[r2SCAN+rVV10] BaRh2Sb2 [C2/c]: unit cell volume (20 atoms) = 492.0 Å³, volume per atom = 24.60 Å³
[BEEF-vdW] VMoPd10 intermetallic [#12]: cell volume V (24 atoms) = 371.0 Å³
[r²SCAN] barium gold oxide Ba4Au2O [#139]: unit cell volume = 469.5 Å³, number of formula units Z = 2
[r2SCAN+rVV10] potassium zinc tin phosphide K2Zn3SnP4 [#8]: unit cell volume = 451.2 Å³, number of formula units Z = 2